Computed values

With LDA+U, we obtain for SrTiV2O8 (C2/m, #12) (remark: doubtful: it includes the strain energy of another functional's geometry) an E − E(P-3m1) of -16.84 meV/atom.